Simulation summary

HSE06 + spin-orbit coupling run on InxAl1−xN (x = 0.125)/AlN heterojunction, coherently strained to (10−10)-oriented AlN (remark: this method failed a lab check: barrier for holes) finished: valence band discontinuity ΔE_v (positive if higher in In0.125Al0.875N) = 0.238 eV
a dielectric-dependent hybrid + spin-orbit coupling run on SrZr0.5Hf0.5O3/PbSnO3 on Sr0.5Pb0.5SnO3(001) finished: valence band discontinuity ΔE_v (positive if higher in SrZr0.5Hf0.5O3) = -1.06 eV, theoretical band gap E_g of SrZr0.5Hf0.5O3 = 6.15 eV, theoretical band gap E_g of PbSnO3 = 3.00 eV
HSE06 + spin-orbit coupling run on AlP0.6875Sb0.3125/In0.4375Al0.5625P on GaAs(001) finished: valence band discontinuity ΔE_v (positive if higher in AlP0.6875Sb0.3125) = 0.674 eV, theoretical band gap E_g of AlP0.6875Sb0.3125 = 1.424 eV, theoretical band gap E_g of In0.4375Al0.5625P = 2.177 eV
a dielectric-dependent hybrid + spin-orbit coupling run on NaNbO3/KTaO3 heterojunction, coherently strained to (001)-oriented NaNbO3 finished: valence band discontinuity ΔE_v (positive if higher in NaNbO3) = 0.057 eV, theoretical band gap E_g of NaNbO3 = 3.531 eV, theoretical band gap E_g of KTaO3 = 3.868 eV
HSE06 + spin-orbit coupling run on GaN/AlN heterojunction, coherently strained to (10−10)-oriented Al0.3125Ga0.6875N (remark: this method failed a lab check: barrier for holes) finished: valence band discontinuity ΔE_v (positive if higher in GaN) = 0.831 eV [measured: the interface of AlN with GaN: valence band offset 0.8 eV (GaN's edge is the higher, on SiC or Al2O3 substrate, in-situ XPS)]
HSE06 + spin-orbit coupling run on Zn0.25Mg0.75S0.5625Se0.4375/Ge heterojunction, coherently strained to (110)-oriented GaAs finished: valence band discontinuity ΔE_v (positive if higher in Zn0.25Mg0.75S0.5625Se0.4375) = -2.57 eV, theoretical band gap E_g of Zn0.25Mg0.75S0.5625Se0.4375 = 3.55 eV, theoretical band gap E_g of Ge = 0.711 eV
a dielectric-dependent hybrid + spin-orbit coupling run on β-(AlxGa1−x)2O3 (x = 0.375)/β-Al0.25In0.25Ga1.5O3 heterojunction, coherently strained to (010)-oriented β-Ga2O3 (remark: this method failed a lab check: barrier for holes) finished: valence band discontinuity ΔE_v (positive if higher in β-Al0.75Ga1.25O3) = -0.008 eV
HSE06 + spin-orbit coupling run on In0.5625Al0.3125Ga0.125P/Ge on Ge(110) finished: valence band discontinuity ΔE_v (positive if higher in In0.5625Al0.3125Ga0.125P) = -1.16 eV, theoretical band gap E_g of In0.5625Al0.3125Ga0.125P = 2.11 eV, theoretical band gap E_g of Ge = 0.716 eV
a dielectric-dependent hybrid + spin-orbit coupling run on BaZr0.75Ti0.25O3/LaLuO3 on BaZr0.75Ti0.25O3(001) finished: valence band discontinuity ΔE_v (positive if higher in BaZr0.75Ti0.25O3) = -0.449 eV, theoretical band gap E_g of BaZr0.75Ti0.25O3 = 4.255 eV, theoretical band gap E_g of LaLuO3 = 6.602 eV
a dielectric-dependent hybrid + spin-orbit coupling run on KTaxSb1−xO3 (x = 0.25)/CaZrO3 heterojunction, coherently strained to (001)-oriented KTa0.25Sb0.75O3 finished: valence band discontinuity ΔE_v (positive if higher in KTa0.25Sb0.75O3) = -0.083 eV, theoretical band gap E_g of KTa0.25Sb0.75O3 = 3.131 eV, theoretical band gap E_g of CaZrO3 = 6.188 eV
a dielectric-dependent hybrid + spin-orbit coupling run on La0.5Bi0.5Lu0.5Y0.5O3/BaZrO3 on BaZrO3(001) finished: valence band discontinuity ΔE_v (positive if higher in La0.5Bi0.5Lu0.5Y0.5O3) = 0.906 eV, theoretical band gap E_g of La0.5Bi0.5Lu0.5Y0.5O3 = 4.050 eV, theoretical band gap E_g of BaZrO3 = 5.163 eV
a dielectric-dependent hybrid + spin-orbit coupling run on KTaO3/NaTaO3 heterojunction, coherently strained to (001)-oriented SrTiO3 finished: valence band discontinuity ΔE_v (positive if higher in KTaO3) = 0.120 eV, theoretical band gap E_g of KTaO3 = 3.854 eV, theoretical band gap E_g of NaTaO3 = 4.452 eV
HSE06 + spin-orbit coupling run on InxAl1−xAs (x = 0.8125)/Cd0.6875Mg0.3125S0.625Te0.375 heterojunction, coherently strained to (110)-oriented CdSe0.9375Te0.0625 finished: valence band discontinuity ΔE_v (positive if higher in In0.8125Al0.1875As) = 0.669 eV, theoretical band gap E_g of In0.8125Al0.1875As = 0.396 eV, theoretical band gap E_g of Cd0.6875Mg0.3125S0.625Te0.375 = 1.605 eV
a dielectric-dependent hybrid + spin-orbit coupling run on KNbO3/KxAg1−xNbO3 (x = 0.5) heterojunction, coherently strained to (001)-oriented KNbO3 finished: valence band discontinuity ΔE_v (positive if higher in KNbO3) = -0.259 eV, theoretical band gap E_g of KNbO3 = 2.889 eV, theoretical band gap E_g of K0.5Ag0.5NbO3 = 2.712 eV
HSE06 + spin-orbit coupling run on InAs0.6875P0.3125/Cd0.875Mg0.125S0.8125Se0.1875 on InP(110) finished: valence band discontinuity ΔE_v (positive if higher in InAs0.6875P0.3125) = 1.36 eV, theoretical band gap E_g of InAs0.6875P0.3125 = 0.660 eV, theoretical band gap E_g of Cd0.875Mg0.125S0.8125Se0.1875 = 2.16 eV
HSE06 + spin-orbit coupling run on In0.1875Al0.8125As0.3125P0.6875/GaAs heterojunction, coherently strained to (001)-oriented GaAs finished: valence band discontinuity ΔE_v (positive if higher in In0.1875Al0.8125As0.3125P0.6875) = -0.729 eV, theoretical band gap E_g of In0.1875Al0.8125As0.3125P0.6875 = 1.987 eV, theoretical band gap E_g of GaAs = 1.304 eV